## B2 S4 Sr1 (space group Cccm)
r2SCAN results
shear modulus μ: 28.8 GPa
Young's modulus (Y): 72.1 GPa
Poisson's coefficient ν: 0.25
density ρ: 2.87 g cm⁻³
bulk modulus under hydrostatic loading: 46.0 GPa
elastic anisotropy index Aᵁ: 1.0

## Ti3TlC (space group Pm-3m)
r2SCAN results
shear modulus μ: 82 GPa
Young's modulus (Y): 209 GPa

## Au2 La2 Y1 (space group P4/mbm)
r2SCAN results
shear modulus μ: 16.3 GPa
Young's modulus (Y): 45.2 GPa
Poisson's coefficient ν: 0.38
density ρ: 8.95 g cm⁻³
bulk modulus under hydrostatic loading: 64.8 GPa
elastic anisotropy index Aᵁ: 1.0

## Ga1 Te3 Y4 (space group Cmmm)
r2SCAN+rVV10 results
shear modulus μ: 36.9 GPa
Young's modulus (Y): 92.5 GPa
Poisson's coefficient ν: 0.25
density ρ: 5.90 g cm⁻³
bulk modulus under hydrostatic loading: 62.2 GPa
elastic anisotropy index Aᵁ: 1.2